First-principles data

At the r²SCAN level, tetragonal Al3 In1 Sr2 Zn4 in #115 shows an interband ε2 (0.5 eV) of 32, an interband ε2 (0.75 eV) of 23, an interband ε2 (1 eV) of 13, an interband ε2 (1.25 eV) of 14, an interband ε2 (1.5 eV) of 17 and an interband ε2 (2 eV) of 21. At the r2SCAN+U level, monoclinic Ca1 F5 Fe1 in #14 (for T = 300 K) shows a lattice thermal conductivity of 1.8 W/(m K), an isotopically pure lattice thermal conductivity of 1.8 W/(m K), a lattice thermal conductivity in 100 nm grains of 1.6 W/(m K), a lattice thermal diffusivity of 0.71 mm²/s, an isochoric heat capacity of 2.48 MJ/(m³ K) and a heat capacity weighted anharmonic linewidth percent of frequency of 6.1. At the r²SCAN level, monoclinic Cu2 Hf1 S1 Se1 Te1 in #12 shows a mean on site force constant (Cu) of 74 N/m, a mean on site force constant (Hf) of 191 N/m, a mean on site force constant (Te) of 128 N/m, a mean on site force constant (Se) of 140 N/m and a mean on site force constant (S) of 137 N/m. According to r²SCAN, rhombohedral Al2 Cu4 La1 Mg1 in #166 has a mean Bader charge (La) of 1.44 e, a mean Bader charge (Mg) of 1.58 e, a mean Bader charge (Cu) of -1.33 e and a mean Bader charge (Al) of 1.16 e. According to rVV10, hexagonal Se2 Sn1 Zn1 in #186 (remark: doubtful: the gap is so narrow that the bands may be inverted) has an electron effective mass of 0.27 m_e. According to r2SCAN+SOC, CdO in P63mc (remark: The undoped crystal's own electrons and holes change the coefficient by 10 μV/K or more up to 10¹⁹ per cm³ at 300 K, up to 10²⁰ at 600 K and up to 10²⁰ at 900 K, and the second set's often at heavier doping and lower temperature too. Those values, of which some even have their sign reversed, hang on the gap, and on giving electrons and holes the same relaxation time. r2SCAN usually makes a gap too narrow) has a undoped Seebeck coefficient with scattering by density of states (600 K) of -45 μV/K and a undoped Seebeck coefficient with scattering by density of states (900 K) of -37 μV/K. According to r²SCAN, hexagonal B4 Ir3 Y1 in #176 has a field gradient Vzz (Y) of 0.42 ×10²¹ V/m² and a field gradient's asymmetry (Y) of 0.00. At the the study of doping limits (r2SCAN, against HSE06's band edges) level, orthorhombic Ga1 K1 Sb4 in #62 shows a n-type doping limit below the conduction-band bottom of -0.45 eV and a p-type doping limit above the valence-band top of -0.26 eV. At the r²SCAN level, trigonal O1 Ti3 in #163 shows a permittivity at 633 nm (ε1) of 1.7 and a permittivity at 633 nm (ε2) of 25. At the r2SCAN+rVV10 level, monoclinic As1 Cd2 In6 P9 Sn2 in #3 shows a formation energy of -0.27 eV/atom. At the r²SCAN level, monoclinic Al2 C1 La2 Ru2 in #12 shows an elastic constant (C44) of 43.2 GPa, an elastic constant (C55) of 37.2 GPa, an elastic constant (C66) of 44.7 GPa, an elastic constant (C15) of -15.4 GPa, an elastic constant (C25) of -2.4 GPa and an elastic constant (C35) of 0.2 GPa. At the r2SCANh, of the electrons alone, at long wavelengths level, rhombohedral K1 La1 O2 in #166 shows a birefringence of 0.176 and a refractive index of 1.828. According to r²SCAN, monoclinic Bi2 O12 S3 in #15 has a density of 4.01 g/cm³. Measurements on Bi2 O12 S3 (phase not stated) find a density of 5.08 g/cm³. At the r2SCAN+rVV10 shifted to the HSE06 gap level, triclinic C14H12N4O4 in #2 shows a refractive index at long wavelengths of 1.84, an electronic permittivity of 3.39, a refractive index at 589 nm of 2.00, a birefringence at long wavelengths of 0.586, a birefringence at 589 nm of 0.882 and an onset of direct absorption at 1 per μm of 2.55 eV. According to r²SCAN, tetragonal Pd7 Zr1 in #139 has a states at the Fermi level per eV per atom of its element (Zr 4d) of 0.24 and a states at the Fermi level per eV per atom of its element (Pd 4d) of 0.67. According to Boltzmann equation in r2SCAN, with Gd's mass set to 45, pyrochlore Gd2Ge2O7 (temperature: 300, mass of: Gd, mass: 45.0) (remark: without scattering by spins) has a mean lattice thermal conductivity at 300 K by the Boltzmann equation in r2SCAN, with one element's mass changed of 7.63 W/(m K), a lattice thermal conductivity in its best direction at 300 K by the Boltzmann equation in r2SCAN, with one element's mass changed of 7.63 W/(m K), a lattice thermal conductivity in its worst direction at 300 K by the Boltzmann equation in r2SCAN, with one element's mass changed of 7.63 W/(m K), a ratio of the best direction's lattice thermal conductivity to the worst's at 300 K by the Boltzmann equation in r2SCAN, with one element's mass changed of 1.00, a mean lattice thermal conductivity with one isotope of each element at 300 K by the Boltzmann equation in r2SCAN, with one element's mass changed of 7.68 W/(m K) and a lattice thermal conductivity along a at 300 K by the Boltzmann equation in r2SCAN, with one element's mass changed of 7.63 W/(m K). At the r2SCAN+rVV10 level, triclinic C24H22CuN4O10S2 in #2 shows a quadrupole coupling size (S) of 0.581 MHz and a highest NQR line (S) of 0.293 MHz. According to r²SCAN, orthorhombic F11 Pr1 Zr2 in #72 has a strongest infrared line of 473 cm-1, a strongest infrared line's intensity of 1410 km/mol, a total infrared intensity of 6169 km/mol and a highest polar longitudinal frequency of 648 cm-1. At the r²SCAN level, rhombohedral O1 S3 Sc8 Se4 in #166 shows a permittivity at 633 nm (ε1) of -3.4 and a permittivity at 633 nm (ε2) of 10. According to r2SCAN+rVV10, triclinic S3 Sn2 Te5 W2 in #1 has a volume of 26.6 Å³/atom. At the MS1 level, tetragonal C2 Ca1 Co1 Fe1 in #119 shows a density of states within about 0.4 eV of the Fermi level of 0.392 states/eV per atom. According to r²SCAN, Na2Au2PuSe4 in C2/m has a volume of 23.9 Å³/atom. At the r²SCAN level, rhombohedral B2 Ba1 O7 Sb2 in #155 shows a hole mass (in the ab plane) of 1.1 m_e and a hole mass (along c) of 2.0 m_e. According to r2SCAN+rVV10, monoclinic Bi2 Cs3 La1 Se6 in #12 has a hole mass (at 8° from a) of 1.0 m_e, a hole mass (along b) of 1.3 m_e and a hole mass (at 8° from the normal to the ab plane) of 5.8 m_e.